Calculated properties

1. monoclinic Tl<sub>4</sub>O<sub>3</sub> (space group #11), conduction-band electrons: r2SCAN+SOC (remark: The undoped crystal's own electrons and holes change the coefficient by 10 μV/K or more up to 10¹⁸ per cm³ at 900 K, and the second set's often at heavier doping and lower temperature too. Those values hang on the gap, and on giving electrons and holes the same relaxation time. r2SCAN usually makes a gap too narrow. HSE06 gives these bands a gap of 1.19 eV) max. power factor/τ (T = 300 K) 4.4 ×10¹⁰ W/(m K² s), max. power factor/τ (T = 600 K) 15 ×10¹⁰ W/(m K² s), max. power factor/τ (T = 900 K) 28 ×10¹⁰ W/(m K² s)
2. monoclinic Hf<sub>5</sub>NbC<sub>6</sub> (space group #12): r²SCAN formation energy per atom -1.03 eV atom⁻¹
3. hexagonal ScRh<sub>6</sub>P<sub>4</sub> (space group #174): r²SCAN abs. cross section per particle volume (small sphere in water, 400–700 nm) 11 μm²/μm³, abs. cross section per particle volume (small sphere in water, 700–1350 nm) 4.3 μm²/μm³
4. tetragonal Pd<sub>6</sub>GeSb (space group #123): r²SCAN electric field gradient V<sub>zz</sub> at Ge -1.19 ×10²¹ V/m², asymmetry parameter η of the Ge EFG tensor 0.00, magnitude of C<sub>Q</sub>(Ge) 5.65 MHz, position of the highest-frequency peak in the germanium NQR spectrum 0.942 MHz, electric field gradient V<sub>zz</sub> at Sb 3.42 ×10²¹ V/m², asymmetry parameter η of the Sb EFG tensor 0.00
5. rhombohedral Sr<sub>3</sub>HoRhO<sub>6</sub> (space group #167): HSE06 (remark: 4f levels left out) theoretical electronic band gap 4.08 eV
6. C6H9N3S2 (space group P21): rVV10 electron effective mass m* 1.80 m0
7. orthorhombic Nb<sub>5</sub>Ag (space group #65): WC theoretical electronic band gap 0.00 eV
8. rhombohedral NaY<sub>2</sub>TaO<sub>6</sub> (space group #146): r2SCAN+SOC valence-band spin splitting 17 meV, spin-splitting energy ΔE (CB) 65 meV